Calculated properties

[r²SCAN] ScZr4Zn [No. 15]: CIELAB lightness L* = 81, a* value = 1, b* coordinate in CIELAB colour space = 3, chroma C* = 3
[SOGGA] lithium niobite (LiNbO2): lowest zone-centre optic mode frequency (negative when imaginary) = 73.05 cm⁻¹, direction-averaged optical dielectric constant = 8.529, polarization-averaged long-wavelength refractive index = 2.920
[r²SCAN] MoZn5 [No. 65]: average volume per atom = 14.0 A^3/atom
[r²SCAN] BaWO4 [No. 141]: square root of the per-axis mean-square displacement (MSD) of Ba at 298 K = 0.116 Å, square root of the per-axis mean-square displacement (MSD) of W at 298 K = 0.113 Å, square root of the per-axis mean-square displacement (MSD) of O at 298 K = 0.152 Å